First-principles data

- YScB2N4 (R-3m): an optimally tuned hybrid (PBE-based) optimally tuned αSR 26.2 %, Wannier spread Ω of the orbital used for tuning 1.60 Å²
- tetragonal Sr₂MgAu₄Al₃ (P4̄m2): r²SCAN Sr-4d N(EF) per eV per Sr atom 0.71, Au-5d N(EF) per eV per Au atom 0.099, Al-3p N(EF) per eV per Al atom 0.80
- triclinic ordered KSbTe₀.₅Se₁.₅ (P1): r2SCAN+rVV10 3p-projected electron count per K site in the occupied bands 6.0, normalized first moment of the occupied K 3p projected density of states about the VBM -13.36 eV, 5s-projected electron count per Sb site in the occupied bands 1.8, normalized first moment of the occupied Sb 5s projected density of states about the VBM -8.40 eV, 5p-projected electron count per Sb site in the occupied bands 2.6, 5s-projected electron count per Te site in the occupied bands 1.8
- (101̄0)-oriented trigonal Sc₂Zn₂O₅ surface (P3̄m1), 5.5 Å film: r2SCAN+D3(BJ)-ATM surface energy 1.07 J/m²
- trigonal InAl₅As₃P₃ (P3m1), -3% biaxial strain in the (0001) plane, other dimensions held: TASK calculated Eg (direct) 2.578 eV
- triclinic C₁₃H₁₁BrO₂S (P1̄): r2SCAN+rVV10 ⟨q_Bader⟩(C) 0.03 e, ⟨q_Bader⟩(H) 0.08 e, ⟨q_Bader⟩(O) -1.25 e, ⟨q_Bader⟩(S) 1.37 e, ⟨q_Bader⟩(Br) -0.08 e
- tetragonal Ti₃NiRu₂ (P4/mmm): r²SCAN ⟨q_Bader⟩(Ti) 1.40 e, ⟨q_Bader⟩(Ni) -1.22 e, ⟨q_Bader⟩(Ru) -1.49 e
- ZnO (P42/mnm): r²SCAN bulk modulus B0 138 GPa [measured: ZnO (hexagonal, P63mc): bulk modulus 143 GPa (293 K, polycrystal average from single-crystal data)]
- MoRh2Zn (P4/mmm): r²SCAN electron–phonon coupling constant λ 0.50, relative contribution of the three lowest phonon branches to λ 53 %, SC transition temperature (Tc) 1.3 K, superconducting Tc from anisotropic theory 2.6 K, Tc^McMillan 1.4 K, critical temperature Tc estimated with the Allen–Dynes equation 1.4 K
- AlAs, Znᵢ diffusion, zinc-blende, doubly positive: RPA+ on HSE06's orbitals migration barrier in all three dimensions 0.64 eV
- tetragonal SrCu₂As₂ (I4/mmm): r²SCAN DOS(EF) 0.33 per eV per atom
- Hf2VCo3 (R-3m): r²SCAN Hf-5d N(EF) per eV per Hf atom 0.70, V-3d N(EF) per eV per V atom 0.93, Co-3d N(EF) per eV per Co atom 0.71
- monoclinic NaAlSe₂ (C2/c): r2SCAN + spin-orbit coupling valence-band spin-splitting energy 0.00 meV, valence-band spin-splitting coefficient α 0.00 eV Å, CB spin splitting 0.00 meV, linear spin-splitting coefficient of the conduction band 0.00 eV Å
- monoclinic Se₂S (P2₁), -2.4% biaxial strain in the (001) plane: DD-PBE0 calculated band-gap energy 2.42 eV
- monoclinic V₂S₅ (P2₁/m), +1% biaxial strain in the (001) plane, other dimensions held: LDA elastic strain energy 1.940 meV per atom, average in-plane normal stress (+ tensile, − compressive) 1.627 GPa
- langasite-type Pb₃Mn₃(TeO₆)(PO₄)₂: r2SCAN+U volume per atom 14.7 Å^3/atom
- rhombohedral Sc₃Ti₅N₈ (R3̄m): isotropic Eliashberg theory in r2SCAN Tc (iso. Eliashberg, r2SCAN) 3.7 K
- tetragonal Ca₂Pd₄AuAs₃ (P4̄m2): r²SCAN reflectance at 450 nm 41 %, reflectance at 550 nm 49 %, reflectance at 633 nm 57 %, reflectance at 650 nm 58 %
- monoclinic Sc₅S₆ (C2/m): r²SCAN (remark: metallic, and in good metals electrons carry most of the heat) B/G 1.45, longitudinal wave speed cL 7.09 km/s, transverse elastic wave velocity vt 4.25 km/s, mean sound speed 4.70 km/s, characteristic Debye temperature Θ 524 K, amorphous limit of the lattice thermal conductivity 1.2 W/m-K
- Li8N2Se (I41md), interstitial Li: HSE charge-state transition level (+/0) referenced to the VBM 2.99 eV, charge-state transition level (+/0) under the CBM 0.01 eV
- Mg2VBr6 (C2/m): r2SCAN+U+rVV10 E_above_hull 0.0 meV per atom, crystallographic density Dx 4.07 g/cm^3
- KInS2 (C2/c): RPBE cell parameter a 11.415 Å, b-axis lattice constant 11.415 Å, unit-cell edge length c 15.624 Å, beta 100.62 deg
- tetragonal YCu₂GeP (I4mm), on the lattice of YRu2GeP: HISS calculated band-gap energy 0.00 eV
- monoclinic SrMg₂Ga₂N₄ (Cm): r²SCAN average phonon frequency of the Sr atoms 124 cm⁻¹, average phonon frequency of the Mg atoms 349 cm⁻¹, average phonon frequency of the Ga atoms 226 cm⁻¹, average phonon frequency of the N atoms 495 cm⁻¹
- TaB (Cmcm): r²SCAN DOS(EF) 0.20 per eV per atom
- CsScGeTe3 (P21/m): r2SCAN+rVV10 volume per atom 35.8 Å^3/atom
- Sr4Tc3O10 (I4/mmm): HSE calculated band-gap energy 2.83 eV
- cubic Cu₃MgFe₄O₁₂ (Im3̄): r2SCAN+U fractional change in magnetic moment per fractional change in volume 0.20, hydrostatic bulk modulus 202 GPa
- Cd4SSe2Te (I-42m): r²SCAN conduction-band effective mass 0.10 mₑ
- cubic HfFeIrSn (F4̄3m): r2SCAN + spin-orbit coupling mL(Ir) with spins along the c direction 0.032 Bohr magnetons
- monoclinic ordered Hf₀.₅Zr₀.₅N (C2/m), -1% biaxial strain in the (001) plane: PET-OMAD-S (machine-learned potential) elastic strain energy 3.315 meV per atom, average in-plane normal stress (+ tensile, − compressive) -4.607 GPa
- UNi2Al3 (P6/mmm): LDA (remark: not the ground state) average DOS within approximately ±0.2 eV of the Fermi level 1.188 states/eV per atom, degree of spin polarisation around EF 50.16 %, highest spin moment of any atom 1.222 Bohr magnetons